Computed values

Task: estimate the EAM (force field) result for TaTi<sub>3</sub>Co<sub>2</sub> [Fmm2] (remark: doubtful: it relaxed to a cell whose proportions differ from the given one's by over 8%).
Answer: volume of the unit cell 373.2 Å³ and number of formula units Z 4